tetragonal GaCrAsO6 (P42nm, no. 102) by r2SCAN+U -> field gradient Vzz (Ga) 1.80 ×10²¹ V/m², field gradient's asymmetry (Ga) 0.38, quadrupole coupling size (Ga) 7.44 MHz, highest NQR line (Ga) 3.81 MHz, field gradient Vzz (Cr) -9.75 ×10²¹ V/m², field gradient's asymmetry (Cr) 0.18